Calculations on the (010) surface of Li2MgBr4 [Cmmm] (ending in MgBr2 over Br, from the bulk band edges) with HSE06 hybrid DFT yield a surface ionisation energy of 7.60 eV. With r²SCAN+U+rVV10, we obtain for the (110) surface of Mn(SO4)2 [C2/m] (ending in O over O and S, from the bulk band edges) a surface ionisation energy of 9.21 eV. With r²SCAN+U, we obtain for the (101̄1) facet of hexagonal FeInO₃ (terminated by a half-occupied layer of O over a half-occupied layer of FeO, a half-occupied layer of In, a half-occupied layer of FeO, a half-occupied layer of O and In, from the bulk band edges) a surface ionisation energy of 6.30 eV. Calculations on the (101̄0) facet of Sr₄Zn₃F₁₄ [P6̄2m] (terminated by Zn over 2 F, from the bulk band edges) with r2SCAN meta-GGA yield a surface ionisation energy of 7.48 eV.